At the r²SCAN level, MgHgO2 (C2/c) (at 300 K) shows an upper cut-off frequency enclosing 50% of the integrated spectral thermal conductivity κ(ω) for 100 nm grains of 83 1/cm and an upper cut-off frequency enclosing 90% of the integrated spectral thermal conductivity κ(ω) for 100 nm grains of 227 1/cm.

According to r²SCAN+rVV10, Cs₂Au₃Sb₄ (Fmmm) has a Sb quadrupolar coupling constant CQ (absolute value) of 188 MHz and a highest-frequency Sb NQR line of 55.1 MHz.

According to r²SCAN, ZrAgZn (P6₃/mmc) has a principal EFG component Vzz at the Zr site of 2.62 ×10²¹ V/m², a zirconium electric field gradient (EFG) asymmetry parameter of 0.00, a Zr quadrupolar coupling constant CQ (absolute value) of 11.1 MHz, a highest-frequency Zr NQR line of 3.34 MHz, a principal EFG component Vzz at the Ag site of 8.58 ×10²¹ V/m² and a silver electric field gradient (EFG) asymmetry parameter of 0.00.

According to r²SCAN, LiAgF2 (C2/m) has an atomic volume of 11.3 Å³ per atom.

At the r²SCAN with HSE06 band edges level, Nb_{Si} in Cd₂Si₂AsP₃ (C2) (defect formation energy minimized over growth conditions) shows an energy of defect formation with the Fermi level at the gap centre of 2.22 eV.

According to r²SCAN+rVV10, Cu2(NO3)4·5H2O (C2/c) has a K/G of 2.14, a longitudinal sound velocity of 4.05 km/s, a transverse sound velocity of 2.18 km/s, an average sound velocity of 2.43 km/s, a Debye temperature θD of 346 K and a minimum lattice thermal conductivity κ_min of 1.1 W m-1 K-1.

At the r²SCAN level, GaSi3C3N (Pm) shows a 11 component of the elastic stiffness tensor in Voigt notation of 539 GPa, a 12 component of the elastic stiffness tensor in Voigt notation of 60.0 GPa, a 13 component of the elastic stiffness tensor in Voigt notation of 65.7 GPa, a 22 component of the elastic stiffness tensor in Voigt notation of 489 GPa, a 23 component of the elastic stiffness tensor in Voigt notation of 112 GPa and a 33 component of the elastic stiffness tensor in Voigt notation of 482 GPa.

According to r²SCAN, ZrTeO5 (C2/c) has an rms displacement of O along the a axis at 298 K of 0.085 angstrom, an rms displacement u_rms of O along [010] at T = 298 K of 0.081 angstrom and an rms displacement of O along c at 298 K of 0.088 angstrom.

According to r²SCAN+rVV10, Ca₃Ce₂ThP₆ (C2/m) has a conduction-band density-of-states effective mass of 17 m₀, an effective conduction band density of states (300 K) of 1.8e+21 cm⁻³, an energy separation to the next conduction band of 0.00 eV, a hole effective mass of 1.2 m₀, an effective hole mass for density of states calculations of 1.8 m₀ and a Nv at 300 K of 6.3e+19 cm⁻³.

At the BEEF-vdW level, Mg₂HfZrRh₂Ga₂ (Fmm2) shows an atomic volume of 17.9 Å³ per atom.

According to r²SCAN, Ba₂Hf₇O₁₆ (R3̄) has a G of 90 GPa and a tensile modulus of 235 GPa.

At the r²SCAN+rVV10 level, PbTe (Cm) shows a 6s-projected electron count per Pb site in the occupied bands of 1.9, a centroid of the occupied Pb 6s PDOS (E_VBM = 0) of -7.62 eV, a 6p-projected electron count per Pb site in the occupied bands of 1.8, a 5s-projected electron count per Te site in the occupied bands of 1.8, a centroid of the occupied Te 5s PDOS (E_VBM = 0) of -10.53 eV and a 5p-projected electron count per Te site in the occupied bands of 4.4.

At the r²SCAN+U level, spinel CdMn₂O₄ (at a temperature of 600 K) shows an upper cut-off frequency enclosing 50% of the integrated spectral thermal conductivity κ(ω) for 100 nm grains of 89 1/cm and an upper cut-off frequency enclosing 90% of the integrated spectral thermal conductivity κ(ω) for 100 nm grains of 403 1/cm.

At the r²SCAN+rVV10 level, CuMg₂InSe₄ (Cm) shows an rms vibrational amplitude of copper along a single axis at T = 298 K of 0.160 angstrom, an rms vibrational amplitude of magnesium along a single axis at T = 298 K of 0.136 angstrom, an rms vibrational amplitude of indium along a single axis at T = 298 K of 0.130 angstrom and an rms vibrational amplitude of selenium along a single axis at T = 298 K of 0.126 angstrom.

According to HSE, Mo₇Rh (P4/mmm) (remark: doubtful: it includes the strain energy of another functional's geometry) has a formation energy per atom of 0.10 eV atom⁻¹.

According to AM05, YMoN₃ (Cmcm) has an atomic volume of 13.2 Å³ per atom.